Calculated properties

- Ca4Ir8As7 in P2_1/m, no. 11: r2SCAN interband ε2 (3 eV) 11, interband ε2 (5 eV) 7.4
- Ca3ZnIn12 in P4/mmm, no. 123: r2SCAN interband ε2 (3 eV) 5.9, interband ε2 (5 eV) 3.4
- ScZr2Ga6 in P6/mmm, no. 191: r2SCAN interband ε2 (0.5 eV) 27, interband ε2 (0.75 eV) 25, interband ε2 (1 eV) 29, interband ε2 (1.25 eV) 30, interband ε2 (1.5 eV) 24, interband ε2 (2 eV) 22
- DyGa3 in R-3m, no. 166: r2SCAN interband ε2 (0.5 eV) 104, interband ε2 (0.75 eV) 73, interband ε2 (1 eV) 49, interband ε2 (1.25 eV) 50, interband ε2 (1.5 eV) 50, interband ε2 (2 eV) 34